Computed values

At the r2SCAN level, AgMnTi2 (space group No. 123) shows an average Bader volume of Ti of 11.0 Å^3, an average Bader volume of Mn of 17.0 Å^3 and an average Bader volume of Ag of 21.5 Å^3.